Calculated properties

Formula & Space group & System & Theory & Remark & Result & measured \\
\hline
beta-Ca2SiO4 & P21/c & Si vacancy, in the growth that favours it most & r²SCAN with HSE06 band edges & further charges may be stable & formation energy with Fermi level at valence band top (charge -4) 15.60 eV & - \\
NaZr$_{3}$Te$_{6}$ & P$\bar{3}$1m & - & optB86b-vdW & - & calculated band gap 0.00 eV & - \\
Pt$_{4}$ZnAl$_{3}$ & I4/mmm & (100) face, 4.0 Å film & HSE06 & doubtful: it includes the strain energy of another functional's geometry & surface energy 1.61 J/m2 & - \\
RbMg(CO3)F & P-62m & (11-20) surface, ending in MgF over Mg2OF2, from the bulk band edges & HSE06 & - & surface electron affinity 0.16 eV & - \\
ZnLuAlSe$_{4}$ & I$\bar{4}$ & - & PBEsol & - & elastic constant C33 22.15 GPa; elastic constant C44 19.20 GPa; Poisson's ratio (Hill average) 0.350; longitudinal speed of sound in a polycrystal 2.517 km/s; transverse speed of sound in a polycrystal 1.208 km/s; elastic Debye temperature 135.9 K & - \\
V$_{6}$NiRu & Pm$\bar{3}$ & Mössbauer hyperfine parameters of 99Ru & r2SCAN & - & isomer shift against Ru metal (Ru) 0.41 mm/s; quadrupole coupling (Ru) 0.00 mm/s & - \\
ScCo$_{4}$Sn$_{2}$Ge$_{4}$ & I$\bar{4}$2m & - & r2SCAN & - & reflectance (450 nm) 49 %; reflectance (550 nm) 52 %; reflectance (633 nm) 52 %; reflectance (650 nm) 52 % & - \\
Y$_{2}$NiPtC & P4/mmm & - & r2SCAN & - & field gradient Vzz (C) -2.46 ×10²¹ V/m²; field gradient's asymmetry (C) 0.00 & - \\
La$_{2}$BiN & P4/nmm & hole carriers & r²SCAN+SOC & The undoped crystal's own electrons and holes change the coefficient by 10 μV/K or more up to 10²⁰ per cm³ at 300 K, up to 10²⁰ at 600 K and up to 10²¹ at 900 K, and the second set's often at heavier doping and lower temperature too. Those values, of which some even have their sign reversed, hang on the overlap, and on giving electrons and holes the same relaxation time. r2SCAN can close a real gap & Seebeck coefficient at 600 K (doping 1e+18 per cm³) -7 μV/K; Seebeck coefficient at 600 K (doping 1e+19 per cm³) -5 μV/K; Seebeck coefficient at 600 K (doping 1e+20 per cm³) 16 μV/K; Seebeck coefficient at 600 K (doping 1e+21 per cm³) 74 μV/K & - \\
Rb$_{4}$Cd$_{3}$F$_{10}$ & I4/mmm & - & r²SCAN+SOC & - & valence spin splitting 0.00 meV; valence spin splitting coefficient α 0.00 eV Å; conduction spin splitting 0.00 meV; conduction spin splitting coefficient α 0.00 eV Å & - \\
B1 RbF & - & - & HSEsol & - & isotropic shear modulus 15.0 GPa; isotropic Young's modulus 38.6 GPa; isotropic Poisson's ratio 0.289; elastic constant C11 63.0 GPa; elastic constant C12 14.2 GPa; elastic constant C13 14.2 GPa & shear modulus 12.84 GPa (NaCl structure, polycrystal, 298 K, Voigt-Reuss-Hill average of single-crystal constants, from single-crystal elastic constants), Young's modulus 33.35 GPa (NaCl structure, polycrystal, 298 K, Voigt-Reuss-Hill average of single-crystal constants, from single-crystal elastic constants), Poisson's ratio 0.303 (rock salt, single crystal, 300 K, Hill average from single-crystal constants, ultrasonic pulse), C11 55.3 GPa (295 K), C12 14 GPa (NaCl type, single crystal, 298 K) \\
BaPtIn$_{2}$ & Cmcm & - & r2SCAN & - & plasma energy 3.8 eV; root mean square Fermi speed 0.61 ×10⁶ m/s; coupling weighted logarithmic mean phonon energy 8.4 meV; coupling weighted root mean square phonon energy 10 meV; lambda times mean square phonon energy 37 meV²; phonon energy below which half of lambda lies 8.7 meV & - \\
Cd$_{6}$S$_{2}$SeTe$_{3}$ & Cm & -2% biaxial strain in the (001) plane & PBEsol & - & volume 29.4 Å³/atom & - \\
Ca$_{5}$SnSe$_{6}$ & C2/m & at 300 K & r²SCAN+rVV10 & - & cubic forces at classical thermal displacements percent of harmonic 19; four phonon percent of heat carrying phonons scattering 12 & - \\
Rb$_{4}$Br$_{2}$IClF$_{4}$ & Amm2 & - & r2SCAN & - & energy of formation -2.01 eV/atom & - \\
Ca2Ag3Ge2 & C2/m & - & r2SCAN & - & unscreened plasma energy of free electrons 3.48 eV; least unscreened plasma energy over polarisations 2.35 eV; lowest plasmon 11.98 eV; plasmonic quality −ε1/ε2 at 633 nm 0.13; sunlight absorbed by an opaque piece 44 %; daylight through a 10 nm film 29 % & - \\